Calculated properties

formula, space group, system, method, remark, result
ScAlSi, Cmcm, -, HSE06 hybrid DFT, -, bulk modulus K 104 GPa
Ti₃Fe₈Pt, P3m1, -, r2SCAN meta-GGA, -, site-resolved magnetic moment (Pt) 0.35 μ_B
VO(PO₄), P4/n, -, r²SCAN+rVV10, -, hull distance 0.0 meV/atom; cohesive energy 5.72 eV/atom; ρ_calc 3.51 g/cc
CsPaAs2, R-3m, -, HSE06 hybrid DFT, -, theoretical minimum direct energy gap 1.93 eV; theoretical energy gap including spin-orbit interaction 1.82 eV; theoretical smallest direct gap including spin–orbit coupling (SOC) 1.89 eV
NbSn₃S₃Se₅, Pm, -, PBEsol+DMFT, -, largest long-lived d-shell local moment in the paramagnetic state 0.151 μ_B; largest instantaneous d-electron local moment 1.663 μ_B; mass enhancement m*/m 1.099
Ti9SnO20, C2/m, holes, r²SCAN+SOC, -, (PF/τ)_max (300 K) 6.0 ×10¹⁰ W/(m K² s); (PF/τ)_max (600 K) 14 ×10¹⁰ W/(m K² s); (PF/τ)_max (900 K) 21 ×10¹⁰ W/(m K² s)
Sr2PbSiCl2, C2/c, -, r2SCAN meta-GGA, doubtful: the cell and its end members may not have kept one structure, enthalpy of mixing ΔH_mix from the Immm end members Sr₃SiCl₂ and Pb₃SiCl₂ -181.7 meV/atom
delafossite CoPdO2, R-3m, at 600 K, r²SCAN+U, -, heat-carrier mean free path (median) 59 nm; median phonon group velocity (heat-carrying modes) 3.8 km/s; median lifetime of heat-carrying phonons 13 ps